Computed values

r²SCAN gives Ir3Te2Se6 (R-3, no. 148) a reflectivity at 450 nm of 46 %, a reflectivity at 550 nm of 41 %, a reflectivity at 633 nm of 42 % and a reflectivity at 650 nm of 42 %.
r²SCAN gives LaPtNbO6 (P21/m, no. 11) a ρ_calc of 7.48 g/cm^3 and a cohesive energy E_c of 6.12 eV/atom.
HSE06 predicts that a (0 0 1)-oriented Au5Zn2Al2 surface (C2/m, no. 12) (10.4 Å film) (remark: doubtful: it includes the strain energy of another functional's geometry) has a specific surface energy of 0.65 J/m².
MACE-MPA-0 (machine-learned potential) gives Ti2Ni3 (C2/m, no. 12) a minimum optical phonon frequency ω_min at the Γ point (imaginary modes negative) of 119.4 1/cm.
r2SCANh predicts that Zn3Zr2TiN6 (P31m, no. 157) has a net magnetization of 0.00 μB per atom.
r²SCAN predicts that ordered Y4BiTe0.5S2.5 (Immm, no. 71) has a ρ_calc of 5.900 g/cm^3, a nearest-neighbor distance averaged over all atoms of 2.852 angstrom, a cell parameter a of 8.259 angstrom, a b-axis length of 8.269 angstrom, a lattice parameter c of 11.68 angstrom and a mean Te–neighbor distance (6 nearest neighbors) of 2.911 angstrom.
r²SCAN predicts that Sc5Ni2PtIn2 (P4/mbm, no. 127) has a per-atom electron population of the occupied In(5s) states of 1.2, an In 5s-band center vs. E_F (occupied states) of -5.91 eV, a per-atom electron population of the occupied In(5p) states of 2.6 and an In 5p-band center vs. E_F (occupied states) of -2.60 eV.
r2SCAN and HSE06 gives A-site-ordered spinel CuGaCr4S8 a largest thickness-shear coupling k² of 0.0 %, a largest thin-film piezoelectric coefficient e_31,f of 0.04 C/m2 and a highest figure of merit for piezoelectric energy harvesting of 0.02 GPa.
HSE06 predicts that ordered Rb0.75K0.25Cl (Pm-3m, no. 221) has a calculated band gap of 6.37 eV.
PET-OMat-S (machine-learned potential) predicts that MoTaC2 (P63/mmc, no. 194) has a ΔE_f of -0.23 eV/atom.
r2SCAN+D3(BJ) gives SrH2SeS (P3m1, no. 156) a ρ_calc of 2.908 g/cm^3, a nearest-neighbor distance averaged over all atoms of 1.722 angstrom, a ⟨d_NN⟩ for S of 1.343 angstrom and a ⟨d_NN⟩ for Se of 1.459 angstrom.
HSE06 + spin-orbit coupling gives CB electrons in wurtzite CuI (P63mc, no. 186) a highest power factor normalised by the relaxation time at 300 K of 1.8 ×10¹⁰ W/(m K² s), a highest power factor normalised by the relaxation time at 600 K of 4.9 ×10¹⁰ W/(m K² s) and a highest power factor normalised by the relaxation time at 900 K of 8.8 ×10¹⁰ W/(m K² s).